Computed values

rhombohedral TiIrO$_3$ (R3c) by revPBE => unit-cell volume (hexagonal axes, Z = 6) 334.1 Å³
CaBi2 (Cmcm) by DFT-r2SCAN => volume of the unit cell 374.2 Å³, number of atoms in the cell 12
RbCdIrBr5Cl (P1) by DFT-r2SCAN => conventional cell volume 305.0 Å³, number of atoms in the cell 9
monoclinic Rb$_4$CuAu$_3$O$_8$ (Cm) by DFT-PBEsol => cell volume V (Z = 2) 673.8 Å³
triclinic In$_2$AlGa$_3$N$_2$As$_4$ (P1) by PET-OMat-S (machine-learned potential) => conventional cell volume (12 atoms) 246.2 Å³
monoclinic Fe$_5$Co$_6$Al (C2/m) by DFT-PBEsol => unit-cell volume 265.4 Å³, number of atoms in the cell 24, volume per atom 11.06 Å³
orthorhombic Cs$_2$AuAs (Cmcm) by DFT-PBE => cell volume V (16 atoms) 619.0 Å³
tetragonal dicobalt arsenide (I4/mmm) by SevenNet-l3i5 (machine-learned potential) => unit cell volume 79.56 Å³, number of atoms in the cell 6